BaVAs$_{2}$O$_{8}$ in #14
functional: r2SCAN+U shifted to the HSE06 gap
refractive index at 589 nm at 12° to the c axis: 1.79
index of refraction for b-polarized light (589 nm): 1.84
real part of the refractive index at 589 nm with the electric field 37° off the a axis: 1.85

C$_{7}$H$_{11}$NO$_{7}$ in #4
functional: r2SCAN+rVV10
C11: 42.2 GPa
C12: 16.1 GPa
C13: 24.3 GPa
C22: 25.4 GPa
C23: 11.8 GPa
C33: 34.4 GPa